Computed values

Q: What does r²SCAN+rVV10 shifted to the HSE06 gap give for MgGeF6·6H2O (#14)?
A: The direct absorption onset at α = 1 μm⁻¹ is 7.41 eV, the calculated absorption onset energy minus bandgap is 0.19 eV, the direct absorption onset at α = 10 μm⁻¹ is 9.49 eV, the coefficient of direct absorption for 589 nm light is 0.00 per μm and the ideal solar cell efficiency for a 0.5 μm thick absorber with direct absorption only is 0.0 %.

Task: estimate the r²SCAN result for DyCuCd (#189).
Answer: percent change in lattice parameter a per 1% change in volume 0.31 and Δc/c (%) per 1% ΔV/V 0.38

Q: What does r²SCAN+rVV10 give for BiTeCl/WSi2N4 bilayer (remark: unreliable, as it has next to no gap)?
A: The E_bind is 13.7 meV/Å², the van der Waals gap is 3.22 Å and the interfacial dipole is 0.0621 eV.

Q: What does r²SCAN shifted to the HSE06 gap give for TaFeOsAl (#216)?
A: The static index of refraction (electronic only) is 4.57, the optical permittivity ε_opt is 20.8, the refractive index n (λ = 589 nm) is 5.80, the direct absorption onset at α = 1 μm⁻¹ is 1.50 eV, the calculated absorption onset energy minus bandgap is 0.32 eV and the direct absorption onset at α = 10 μm⁻¹ is 1.94 eV.

Task: estimate the r²SCAN+rVV10 with HSE06 band edges result for P42/mnm TaO2(110) on C2/c CaAl4O7(100) (remark: this method failed a lab check: a barrier's change between two metals on one substrate).
Answer: Ec − EF at the interface 1.91 eV and EF − Ev at the interface 3.97 eV

Task: estimate the r²SCAN+rVV10 result for ScSbS3 (Pnma).
Answer: shear modulus of elasticity 24 GPa and elastic modulus 59 GPa

Q: What does r²SCAN give for UNiAs2 (#129)?
A: The shear modulus of elasticity is 42 GPa.

Q: What does GGA-PBEsol give for VAu2 (Cmcm) (+2.4% biaxial strain in the (010) plane)?
A: The longest center-to-vertex distance in the Au coordination polyhedron is 2.912 Å and the relative change in the (010) interplanar spacing is -1.509 %.